Calculated properties

1. hafnium cobalt antimonide Hf2CoSb (P21/m, monoclinic): DFT-PBEsol unit-cell volume (Z = 2) 150.2 Å³
2. MgSO3·5H2O (Cm, monoclinic): r²SCAN+rVV10 unit cell volume (40 atoms) 399.6 Å³, volume per atom 9.990 Å³
3. barium zinc sulfide Ba2ZnS3 (Pnma, orthorhombic): DFT (r2SCAN) volume of the unit cell (24 atoms) 644.4 Å³
4. BaSrLa2Au8 intermetallic (Immm, orthorhombic): DFT (r2SCAN) volume of the conventional unit cell (24 atoms) 619.3 Å³
5. In2Zr3S8Br2 (C2/m): r²SCAN+rVV10 unit cell volume (Z = 2) 735.6 Å³
6. PtCu2 intermetallic (Fm-3m, cubic): HSE12s volume of the unit cell (Z = 4) 195.5 Å³, volume per atom 16.29 Å³
7. strontium aluminum arsenide SrAl2As2 (R-3m, rhombohedral): WC volume of the unit cell (hexagonal axes) 367.5 Å³, number of formula units Z 3, volume per atom 24.50 Å³
8. barium copper silicide Ba2Cu2Si (R-3m, rhombohedral): r²SCAN+rVV10 volume of the conventional unit cell (hexagonal axes) 425.4 Å³, number of atoms in the cell 15
9. lanthanum silver fluoride LaAg2F6 (C2/m, monoclinic): DFT (r2SCAN) cell volume V (Z = 2) 312.7 Å³, volume per atom 17.37 Å³
10. monostrontium ruthenate (P21/m, monoclinic): DFT (r2SCAN) unit cell volume 125.4 Å³, number of formula units Z 2, volume per atom 12.54 Å³
11. TaSiC2 (P-4m2, tetragonal): DFT-PBEsol unit cell volume (Z = 2) 96.83 Å³, volume per atom 12.10 Å³
12. Mg2Zr2Zn (I4/mmm): DFT (r2SCAN) volume of the unit cell (Z = 2) 205.8 Å³
13. LaPd2Sn intermetallic (P2/m, monoclinic): DFT (r2SCAN) volume of the conventional unit cell 179.0 Å³, number of formula units Z 2
14. TiNiSi (F-43m): DFT-PBE cell volume V (Z = 4) 172.9 Å³, volume per atom 14.41 Å³
15. HfGeSi (Cmcm, orthorhombic): optB86b-vdW cell volume 204.2 Å³, number of formula units Z 4
16. rhodium germanide Rh2Ge (Pnma, orthorhombic): DFT (r2SCAN) conventional cell volume (Z = 4) 166.9 Å³
17. Ga4NP2As (P3m1, trigonal): SCAN conventional cell volume (Z = 1) 148.1 Å³, volume per atom 18.52 Å³
18. palladium titanium germanide PdTiGe (P4/nmm, tetragonal): DFT-PBE cell volume 97.51 Å³, number of atoms in the cell 6
19. magnesium nickel phosphide MgNi2P2 (Fmmm, orthorhombic): HSE12 unit cell volume (20 atoms) 259.4 Å³, volume per atom 12.97 Å³
20. Cd3Zn2S5 (R3m): DFT-PBE conventional cell volume (hexagonal axes) 709.5 Å³, number of formula units Z 3
21. Ag3RbTeSe (C2/m, monoclinic): r²SCAN+rVV10 cell volume 623.3 Å³, number of atoms in the cell 24, volume per atom 25.97 Å³
22. V3W6Mo2 intermetallic (C2/m, monoclinic): DFT (r2SCAN) conventional cell volume 332.9 Å³, number of formula units Z 2
23. Ti6IrCu (Pm-3): DFT (r2SCAN) volume of the conventional unit cell (Z = 1) 124.4 Å³
24. Sn3Ge3SeS3Te2 (P1, triclinic): PET-OMAD-S (machine-learned potential) volume of the unit cell 294.4 Å³, number of formula units Z 1, volume per atom 24.53 Å³